DFT results

Compound	Space group	Method	Volume of the unit cell (6 atoms) [Å³]
Sr$_2$RbNCl$_2$	#164	r2SCAN+rVV10	153.1